Calculated properties

Zn2Au2ZrSc (P-3m1)
functional: r2SCAN
density of states at the Fermi level with spin-orbit coupling: 0.53 per eV per atom